orthorhombic AlBr8Nb [Cmcm] / r2SCAN+rVV10 shifted to the HSE06 gap / computed offset of the absorption onset above the band gap 0.21 eV / direct optical absorption onset E_onset at 10 μm⁻¹ 2.93 eV / direct absorption coefficient at 589 nm 0.00 per μm / ideal solar cell efficiency for a 0.5 μm thick absorber with direct absorption only 10.0 %
CoFe3Sb2(PO4)6 [R3] / r2SCAN+U shifted to the HSE06 gap / computed offset of the absorption onset above the band gap 0.04 eV / direct optical absorption onset E_onset at 10 μm⁻¹ 4.25 eV / direct absorption coefficient at 589 nm 0.00 per μm / ideal solar cell efficiency for a 0.5 μm thick absorber with direct absorption only 7.3 %
triclinic FeIrLi3O5 [P-1] / r2SCAN+U shifted to the HSE06 gap / computed offset of the absorption onset above the band gap 0.02 eV / direct optical absorption onset E_onset at 10 μm⁻¹ 2.03 eV / direct absorption coefficient at 589 nm 3.7 per μm / ideal solar cell efficiency for a 0.5 μm thick absorber with direct absorption only 25.9 %
BiAuTe2 [R-3m] / r2SCAN shifted to the HSE06 gap+SOC / computed offset of the absorption onset above the band gap 0.26 eV / direct optical absorption onset E_onset at 10 μm⁻¹ 1.38 eV / direct absorption coefficient at 589 nm 45 per μm / ideal solar cell efficiency for a 0.5 μm thick absorber with direct absorption only 16.5 %
monoclinic GePdSe3 [C2/m] / r2SCAN+rVV10 shifted to the HSE06 gap / computed offset of the absorption onset above the band gap 0.22 eV / direct optical absorption onset E_onset at 10 μm⁻¹ 2.31 eV / direct absorption coefficient at 589 nm 2.7 per μm / ideal solar cell efficiency for a 0.5 μm thick absorber with direct absorption only 21.9 %
CsRbTl2Te2 [P-3m1] / r2SCAN shifted to the HSE06 gap+SOC / computed offset of the absorption onset above the band gap 0.24 eV / direct optical absorption onset E_onset at 10 μm⁻¹ 2.01 eV / direct absorption coefficient at 589 nm 15 per μm / ideal solar cell efficiency for a 0.5 μm thick absorber with direct absorption only 24.0 %
tetragonal FeInO6Pt [P42nm] / r2SCAN+U shifted to the HSE06 gap / computed offset of the absorption onset above the band gap 0.08 eV / direct optical absorption onset E_onset at 10 μm⁻¹ 0.96 eV / direct absorption coefficient at 589 nm 46 per μm / ideal solar cell efficiency for a 0.5 μm thick absorber with direct absorption only 26.6 %
rhombohedral CoLuO2 [R-3m] / r2SCAN+U shifted to the HSE06 gap / computed offset of the absorption onset above the band gap 0.00 eV / direct optical absorption onset E_onset at 10 μm⁻¹ 2.48 eV / ideal solar cell efficiency for a 0.5 μm thick absorber with direct absorption only 23.3 %
Sr3AsP [P21/c] / r2SCAN+rVV10 shifted to the HSE06 gap / computed offset of the absorption onset above the band gap 0.32 eV / direct optical absorption onset E_onset at 10 μm⁻¹ 2.18 eV / direct absorption coefficient at 589 nm 7.3 per μm / ideal solar cell efficiency for a 0.5 μm thick absorber with direct absorption only 26.3 %
trigonal CaCl6KRu [P-31c] / r2SCAN+rVV10 shifted to the HSE06 gap / computed offset of the absorption onset above the band gap 0.05 eV / direct optical absorption onset E_onset at 10 μm⁻¹ 4.22 eV / direct absorption coefficient at 589 nm 0.00 per μm / ideal solar cell efficiency for a 0.5 μm thick absorber with direct absorption only 7.6 %
triclinic C34H26F2N10O4Pd [P-1] / r2SCAN+rVV10 shifted to the HSE06 gap / computed offset of the absorption onset above the band gap 0.04 eV / direct optical absorption onset E_onset at 10 μm⁻¹ 2.29 eV / direct absorption coefficient at 589 nm 0.00 per μm / ideal solar cell efficiency for a 0.5 μm thick absorber with direct absorption only 18.9 %
monoclinic As4Ca2CeHf [P2/m] / r2SCAN shifted to the HSE06 gap / computed offset of the absorption onset above the band gap 0.34 eV / direct optical absorption onset E_onset at 10 μm⁻¹ 1.07 eV / direct absorption coefficient at 589 nm 46 per μm / ideal solar cell efficiency for a 0.5 μm thick absorber with direct absorption only 7.2 %
triclinic O6ScSr2W [P-1] / r2SCAN+U shifted to the HSE06 gap / computed offset of the absorption onset above the band gap 1.50 eV / direct optical absorption onset E_onset at 10 μm⁻¹ 2.68 eV / direct absorption coefficient at 589 nm 0.35 per μm / ideal solar cell efficiency for a 0.5 μm thick absorber with direct absorption only 9.1 %
K2NaAgSe2 [Ibam] / r2SCAN+rVV10 shifted to the HSE06 gap / computed offset of the absorption onset above the band gap 0.08 eV / direct optical absorption onset E_onset at 10 μm⁻¹ 3.38 eV / direct absorption coefficient at 589 nm 0.00 per μm / ideal solar cell efficiency for a 0.5 μm thick absorber with direct absorption only 16.7 %
triclinic C14H13IN2PdS [P-1] / r2SCAN+rVV10 shifted to the HSE06 gap / computed offset of the absorption onset above the band gap 0.03 eV / direct optical absorption onset E_onset at 10 μm⁻¹ 2.58 eV / direct absorption coefficient at 589 nm 0.00 per μm / ideal solar cell efficiency for a 0.5 μm thick absorber with direct absorption only 15.8 %
rhombohedral LiMn2O6Sb [R3] / r2SCAN+U shifted to the HSE06 gap / computed offset of the absorption onset above the band gap 0.14 eV / direct optical absorption onset E_onset at 10 μm⁻¹ 2.12 eV / direct absorption coefficient at 589 nm 7.6 per μm / ideal solar cell efficiency for a 0.5 μm thick absorber with direct absorption only 20.0 %
monoclinic PbRb2Se4Sn2 [C2/m] / r2SCAN+rVV10 shifted to the HSE06 gap / computed offset of the absorption onset above the band gap 0.11 eV / direct optical absorption onset E_onset at 10 μm⁻¹ 1.90 eV
Ba2Rh3O8 [C2/m] / r2SCAN shifted to the HSE06 gap / computed offset of the absorption onset above the band gap 0.09 eV / direct optical absorption onset E_onset at 10 μm⁻¹ 1.67 eV / direct absorption coefficient at 589 nm 46 per μm / ideal solar cell efficiency for a 0.5 μm thick absorber with direct absorption only 27.7 %
triclinic Br6PdSe2 [P-1] / r2SCAN+rVV10 shifted to the HSE06 gap / computed offset of the absorption onset above the band gap 0.16 eV / direct optical absorption onset E_onset at 10 μm⁻¹ 2.62 eV / direct absorption coefficient at 589 nm 0.00 per μm / ideal solar cell efficiency for a 0.5 μm thick absorber with direct absorption only 13.4 %
orthorhombic Cs2O4Os [Cmcm] / r2SCAN+rVV10 shifted to the HSE06 gap / computed offset of the absorption onset above the band gap 0.12 eV / direct optical absorption onset E_onset at 10 μm⁻¹ 2.72 eV / direct absorption coefficient at 589 nm 0.00 per μm / ideal solar cell efficiency for a 0.5 μm thick absorber with direct absorption only 5.1 %
monoclinic AgCd2GaS2Se2 [Cm] / r2SCAN+rVV10 shifted to the HSE06 gap / computed offset of the absorption onset above the band gap 0.04 eV / direct optical absorption onset E_onset at 10 μm⁻¹ 3.20 eV / direct absorption coefficient at 589 nm 4.4 per μm / ideal solar cell efficiency for a 0.5 μm thick absorber with direct absorption only 28.4 %
PbIn2Br4 [C2/m] / r2SCAN+rVV10 shifted to the HSE06 gap / computed offset of the absorption onset above the band gap 0.10 eV / direct optical absorption onset E_onset at 10 μm⁻¹ 2.86 eV / direct absorption coefficient at 589 nm 2.4 per μm / ideal solar cell efficiency for a 0.5 μm thick absorber with direct absorption only 27.7 %
RuP3O9 [C2/c] / r2SCAN shifted to the HSE06 gap / computed offset of the absorption onset above the band gap 0.02 eV / direct optical absorption onset E_onset at 10 μm⁻¹ 3.71 eV / direct absorption coefficient at 589 nm 0.00 per μm / ideal solar cell efficiency for a 0.5 μm thick absorber with direct absorption only 6.9 %
trigonal As2NaPb2Rb [P3m1] / r2SCAN+rVV10 shifted to the HSE06 gap / computed offset of the absorption onset above the band gap 0.24 eV / direct optical absorption onset E_onset at 10 μm⁻¹ 1.66 eV / direct absorption coefficient at 589 nm 24 per μm / ideal solar cell efficiency for a 0.5 μm thick absorber with direct absorption only 13.6 %